First-principles data

| Crystal | Space group | Case | Functional | Volume [Å³/atom] |
|---|---|---|---|---|
| LaMn$_{2}$Si$_{2}$N | Cmmm | +0.5% uniaxial strain along [100] | MACE-MPA-0 (machine-learned potential) | 14.4 |
| PbIn$_{2}$NpCl$_{8}$ | P2/m | - | r2SCAN+rVV10 | 31.2 |
| Ba$_{2}$La$_{2}$MgZr$_{3}$O$_{12}$ | P1 | - | r2SCAN | 14.1 |
| CsBaSbBr6 | P312 | - | r2SCAN | 46.5 |
| Cs4BiSbO5 | Cm | - | optB88-vdW | 27.6 |
| FrKBr$_{2}$ | R-3m | - | PBEsol | 41.8 |
| NaGaGe | P6$_{3}$/mmc | - | SevenNet-l3i5 (machine-learned potential) | 24.4 |
| Fe$_{3}$Rh$_{2}$Ga | P-3m1 | - | r2SCAN | 12.9 |